Calculated properties

Formula & Space group & System & Functional & Remark & Result & measured \\
\hline
Mn3Fe4Co & P2/m, monoclinic & at 15 GPa & MEAM (force field) & - & volume 11.0 Å³/atom & - \\
zincite (zinc monoxide) & - & - & HSE06 hybrid DFT & - & formation energy -1.53 eV/atom & formation enthalpy = -1.816 eV/atom (hexagonal, 298 K) \\
Mn3FeNi6 & Cm, monoclinic & transition: Curie & r²SCAN linear response, Monte Carlo & - & Curie temperature by linear response 906 K & - \\
Ag5Al4 & P-1, triclinic & under uniaxial strain of +0.75% in the [001] direction & AM05 & - & calculated band gap 0.00 eV & - \\
Mg2AuGaSe4 & I-42m & - & DFT-LDA & - & hole mass (harmonic mean over directions) 0.315 m_e & - \\
Sc3RhZn2 & Cmmm & - & r2SCAN meta-GGA & - & interband ε2 (0.5 eV) 62; interband ε2 (0.75 eV) 32; interband ε2 (1 eV) 23; interband ε2 (1.25 eV) 17; interband ε2 (1.5 eV) 17; interband ε2 (2 eV) 13 & - \\
Hf4Ru3Rh & Pmmm, orthorhombic & - & r2SCAN meta-GGA & - & electrons per atom (filled shells, Hf 5d) 2.8; band centre from the Fermi level (filled shells, Hf 5d) -3.35 eV; electrons per atom (filled shells, Ru 4d) 7.4; band centre from the Fermi level (filled shells, Ru 4d) -3.11 eV; electrons per atom (filled shells, Rh 4d) 8.3; band centre from the Fermi level (filled shells, Rh 4d) -3.67 eV & - \\
LaAl0.5Sc0.5O3/SrZr0.5Sn0.5O3 heterostructure, (001) orientation, at the in-plane lattice constant of GdScO3 & - & - & a dielectric-dependent hybrid + SOC & - & hole barrier from the first layer into the second 0.674 eV; calculated first layer's gap 6.295 eV; calculated second layer's gap 6.879 eV & - \\
Ca2AtBr3 & R-3m, rhombohedral & - & r²SCAN+rVV10 shifted to the HSE06 gap & - & refractive index at 589 nm (across c) 1.89; refractive index at 589 nm (along c) 1.88 & - \\
MgAuP & P4/nmm, tetragonal & - & GGA-PBEsol & - & formation energy -0.26 eV/atom & - \\
CoMnSe2 & P-4m2 & - & r²SCAN+rVV10 & - & log moment slope with log volume 0.20; hydrostatic bulk modulus 21.3 GPa & - \\
LaIr2 & Fd-3m, cubic & - & r2SCAN meta-GGA & - & resistivity at 300 K 54.0 μΩ cm & - \\
In2(O2)F6 & Fmmm, orthorhombic & - & r²SCAN+rVV10 & has imaginary modes; without LO-TO splitting & highest zone-center phonon 1614 cm-1 & - \\
Fm-3m Ag(100) on I-42m Cu2ZnGeSe4(001) & - & - & r²SCAN+rVV10 & this method failed a lab check: work of separation & work of separation 1.03 J/m² & - \\
Zr4SnC2Se & P-6m2, hexagonal & - & HSE06 hybrid DFT & - & volume 17.1 Å³/atom & - \\
ordered Zr0.5Ti0.5Fe & P4/mmm, tetragonal & (110) surface plane, 4.3 Å slab & r2SCAN meta-GGA & doubtful & density of states within about 0.2 eV of the Fermi level 0.897 states/eV per atom; spin polarisation near the Fermi level -22.15 %; largest spin moment on one atom 2.404 μB & - \\
Al5PAs4 & I-4m2 & - & MS1 & - & hole mass (harmonic mean over directions) 0.299 m_e & - \\
CaY2BiO6 & R3 & - & r2SCAN meta-GGA & - & magnetic moment 0.00 μB/atom & - \\
AuS (gold monosulfide) & C2/m, monoclinic & - & r²SCAN+rVV10 & - & electron mass (along b) 0.24 m_e; electron mass (at 2° from a) 0.26 m_e; electron mass (at 2° from the normal to the ab plane) 12 m_e & - \\
MgMnSc4S8 & R3m, rhombohedral & - & r2SCAN meta-GGA & - & energy above hull 72 meV/atom; cohesive energy 5.10 eV/atom; density 2.82 g/cm³ & - \\
Ca6ZrS8 & Fm-3m, cubic & - & r2SCAN meta-GGA & - & electron density of states mass 1.9 m_e; effective density of conduction states at 300 K 6.5e+19 per cm³; distance to the next conduction band 0.00 eV; hole mass 1.4 m_e; hole density of states mass 2.7 m_e; effective density of valence states at 300 K 1.1e+20 per cm³ & - \\
Cs4AgAuF & P2_1/m, monoclinic & - & r2SCAN meta-GGA & - & mean Bader basin volume (Cs) 50.1 Å³; mean Bader basin volume (Ag) 67.3 Å³; mean Bader basin volume (Au) 58.2 Å³; mean Bader basin volume (F) 20.0 Å³ & - \\
H2HgNCl & Pmma, orthorhombic & under uniaxial strain of +0.5% in the [010] direction & rVV10 & - & energy relative to the unstrained cell 0.024 meV/atom; uniaxial stress, positive in tension 0.102 GPa & - \\
YPSe & P2_1/m, monoclinic & - & r2SCAN meta-GGA & - & nearest neighbours (P–P) 2.36 Å; nearest neighbours (Y–Se) 2.85 Å & - \\
CaBi2O4 & C2/m, monoclinic & - & r²SCAN+rVV10 shifted to the HSE06 gap & - & onset of direct absorption at 1 per μm 3.56 eV; calculated onset above band gap 0.69 eV; onset of direct absorption at 10 per μm 4.37 eV; direct absorption at 589 nm 0.00 per μm; efficiency of an ideal solar cell 0.5 μm thick by direct absorption 1.2 % & - \\
YTcO4Br & C2/m, monoclinic & - & r2SCAN meta-GGA & - & electron effective mass 3.60 m_e & - \\
HfZr3O & Pm-3m, cubic & (110) surface plane, top layer a half layer of Zr, then HfZrO & r2SCAN meta-GGA & - & outer atoms move out from slab middle (Zr) -0.19 Å & - \\
CsUO3Br & P21/m & - & r²SCAN+rVV10 & - & calculated least direct gap 2.12 eV; calculated band gap with spin-orbit coupling 1.65 eV & - \\
Li2PbSiSe4 & Cm, monoclinic & - & r2SCAN meta-GGA & - & field gradient Vzz (Li) 0.163 ×10²¹ V/m²; field gradient's asymmetry (Li) 0.03; quadrupole coupling size (Li) 0.158 MHz; highest NQR line (Li) 0.079 MHz; field gradient Vzz (Pb) -3.82 ×10²¹ V/m²; field gradient's asymmetry (Pb) 0.53 & - \\
Mg3(BO3)F3 & P63/m & at 300 K & r2SCAN meta-GGA & - & median speed (heat carriers along the best direction) 3.0 km/s; median lifetime (heat carriers along the best direction) 5.5 ps & - \\
HfPd3 & Pm-3m, cubic & - & optB86b-vdW & - & lowest optical phonon at the zone centre (negative if imaginary) 111.4 cm⁻¹ & - \\
Na3Sn4S8 & C2/m, monoclinic & (001) surface plane & RPBE & - & adsorption energy of whole H2O in RPBE -0.37 eV & - \\